We ran hybrid DFT (HSE06) on Te2SeO7 (space group Pmn21) and found that its calculated minimum direct band gap is 4.71 eV.
We ran r2SCAN+rVV10 on half-Heusler yttrium palladium bismuthide (space group F-43m, #216) and found that its volume per atom is 24.6 Å3/atom.
We ran DFT (PBEsol) on YAgSn (space group P63mc, #186) and found that its N(E) within ~0.2 eV of EF is 0.168 states/eV per atom, its free-carrier plasma energy averaged over all directions is 2.051 eV, its Drude plasma frequency for light polarized in the basal plane is 2.317 eV, its Drude plasma energy ħω_p along the c axis is 1.374 eV, its bulk resistivity × MFP, directional mean is 64.26 10⁻¹⁶ Ω m² and its in-plane ρ0 × λ (⊥ c) is 52.44 10⁻¹⁶ Ω m².
We ran DFT (PBEsol) on Ta2O5 (tantalum(V) oxide) (space group I41/amd, #141) and found that its enthalpy of formation is -2.89 eV/atom. Experimentally, Ta2O5 (phase not stated) has a formation enthalpy of -489 kcal/mol, or -3.029 eV/atom (298 K).
When Na2NiO2 (space group Cmc21) is calculated with PET-OMat, harmonic (on a structure that the potential relaxed and DFT didn't), the lowest zone-center optical phonon frequency (MLIP, imaginary shown as negative) is -24 cm^-1, the maximum phonon frequency at Γ from a machine-learned interatomic potential (no NAC) is 569 cm^-1, the lowest phonon frequency at cell-doubling wavevectors from a machine-learning potential (negative if imaginary) is -17 cm^-1, the largest imaginary phonon frequency from a machine-learning potential (given as negative, 0 if none) is -24 cm^-1 and the maximum phonon frequency (machine-learning potential) is 633 cm^-1.
We ran DFT (r2SCAN) on Cu2ZnTiSe4 (space group I-4, #82) and found that its enthalpy of formation is -0.72 eV/atom.
We ran r2SCAN+rVV10 on Fe4Br2Cl13 (space group P1) and found that its ρ is 2.98 g/cm³, its signed distance to the hull of all other phases (positive above) is 32 meV/atom, its E_coh per atom is 3.04 eV/atom and its DOS at EF is 0.04 per eV per atom.
When Ti2HgN (space group P63/mmc, #194) is calculated with DFT (r2SCAN), the net magnetic moment μ is 0.00 μB per atom.
When HfZr2N3 (space group I4/mmm, #139) is calculated with DFT (PBEsol), the enthalpy of formation is -1.98 eV/atom.
When Li7B2 (space group P-3m1, #164) is calculated with PBEsol with the coupling to phonons, the electronic specific heat coefficient γ is 11.14 mJ/(mol K²).
When Sr7Mn3F20 (space group R-3m, #166) is calculated with r2SCAN+U, the ρ is 4.33 g/cm³ and the signed distance to the hull of all other phases (positive above) is 34 meV/atom.
When RhGe (rhodium monogermanide) (space group P63/mmc, #194) is calculated with DFT (r2SCAN), the ρ is 9.23 g/cm³, the signed distance to the hull of all other phases (positive above) is 77 meV/atom, the E_coh per atom is 5.14 eV/atom and the DOS at EF is 0.35 per eV per atom. In the lab, RhGe (Pnma) shows a density of 9.7 g/cm³ (experimental, not X-ray).
We ran r2SCAN+rVV10 on Li10MgSn6F36 (space group P312, #149) and found that its net magnetic moment μ is 0.00 μB per atom.
We ran DFT (PBE) on CdSeO3 (cadmium selenite) (space group Pnma, #62) and found that its enthalpy of formation is -0.98 eV/atom. Measurements on CdSeO3 (phase not stated) find a formation enthalpy of -576.8 kJ/mol (powder, 298.15 K, solution calorimetry).
We ran DFT (PBE) on Sc3TlN (space group Pm-3m) and found that its ρ is 6.56 g/cm³, its E_coh per atom is 4.99 eV/atom and its DOS at EF is 0.48 per eV per atom.
When wurtzite gallium(III) phosphide (space group P63mc, #186) is calculated with DFT (PBEsol), the lowest zone-center optical phonon frequency (negative if imaginary) is 73.22 cm^-1, the average κL at 300 K is 107.7 W/mK, the phonon thermal conductivity perpendicular to the c-axis at 300 K is 109.9 W/mK, the lattice thermal conductivity in the c direction at 300 K is 103.2 W/mK and the isotropic average of the lattice thermal conductivity tensor at 300 K in the absence of isotopic disorder is 119.3 W/mK. Measurements on GaP (F-43m) find a thermal conductivity of 0.77 W/(cm K) (300 K, n-type). Measurements on GaP (cubic, F-43m) find a thermal conductivity of 0.77 W/(cm K) (300 K). Measurements on GaP (zincblende, F-43m) find a thermal conductivity of 77 W/(m K) (298 K).